DFT results

DFT-r2SCAN run on tetragonal Y2WO6 (P4_2/mnm) finished: band gap pressure coefficient = 16.7 meV/GPa, calculated V(dE_g/dV) = -2.91 eV, calculated slope of the minimum direct gap vs. ln(V/V0) = -2.91 eV, bulk modulus under hydrostatic loading = 174 GPa
DFT-r2SCAN run on AgInW2O8 (P2/c), neutral In vacancy, In-rich finished: formation energy without structural relaxation = 8.48 eV